First-principles data

the Boltzmann equation for a metal (on r2SCAN's electron-phonon coupling, with PBEsol's spin-orbit correction) predicts that tetragonal TaMo₂ in I4/mmm has a r2SCAN electron mean free path at 300 K, including any spin-orbit correction of 22.8 nm, a r2SCAN electron-phonon resistivity at 300 K, SOC-corrected where applicable of 4.42 μΩ-cm, a line resistivity at 8 nm linewidth and 300 K (square cross-section, r2SCAN with any spin-orbit coupling correction) of 16.6 μΩ-cm, a r2SCAN Drude scattering time τ of electrons at 300 K, including any SOC correction of 24.3 fs, a resistivity anisotropy ρ_max/ρ_min of 1.34 and a phonon contribution to the resistivity at T = 300 K along the best-conducting axis of 4.04 μΩ-cm.

phonons alone in r2SCAN, at 300 K predicts that Y2BC2 in I4/mmm has a r2SCAN electron mean free path at 300 K, including any spin-orbit correction of 5.2 nm and a r2SCAN electron-phonon resistivity at 300 K, SOC-corrected where applicable of 29.44 μΩ-cm.

phonons alone in r2SCAN, at 300 K predicts that monoclinic LiTi₂S₄ in C2/m has a r2SCAN electron mean free path at 300 K, including any spin-orbit correction of 3.0 nm and a r2SCAN electron-phonon resistivity at 300 K, SOC-corrected where applicable of 75.82 μΩ-cm.

the Boltzmann equation for a metal (on r2SCAN's electron-phonon coupling, with PBEsol's spin-orbit correction) predicts that alpha-tantalum has a r2SCAN electron mean free path at 300 K, including any spin-orbit correction of 3.2 nm, a r2SCAN electron-phonon resistivity at 300 K, SOC-corrected where applicable of 14.95 μΩ-cm, a line resistivity at 8 nm linewidth and 300 K (square cross-section, r2SCAN with any spin-orbit coupling correction) of 20.6 μΩ-cm, an electron momentum relaxation time at 300 K (Drude model) of 4.34 fs, a resistivity along the most resistive direction divided by that along the least resistive (r²SCAN, any spin-orbit correction included) of 1.00 and a phonon-limited resistivity at 300 K along the most conductive direction (r2SCAN, with any spin-orbit correction) of 14.95 μΩ-cm.

phonons alone in r2SCAN, at 300 K predicts that hexagonal Li₃MgGa₂ in P6₃/mmc has a r2SCAN electron mean free path at 300 K, including any spin-orbit correction of 5.9 nm and a r2SCAN electron-phonon resistivity at 300 K, SOC-corrected where applicable of 30.09 μΩ-cm.

the Boltzmann equation for a metal (on r2SCAN's electron-phonon coupling, with PBEsol's spin-orbit correction) predicts that tetragonal V₂WRe in P4₂/mmc has a r2SCAN electron mean free path at 300 K, including any spin-orbit correction of 3.5 nm, an electron-phonon resistivity ρe-ph at T = 300 K of 35.62 μΩ-cm, a line resistivity at 8 nm linewidth and 300 K (square cross-section, r2SCAN with any spin-orbit coupling correction) of 46.0 μΩ-cm, a r2SCAN Drude scattering time τ of electrons at 300 K, including any SOC correction of 8.5 fs, a resistivity along the most resistive direction divided by that along the least resistive (r²SCAN, any spin-orbit correction included) of 1.09 and a phonon-limited resistivity at 300 K along the most conductive direction (r2SCAN, with any spin-orbit correction) of 34.63 μΩ-cm.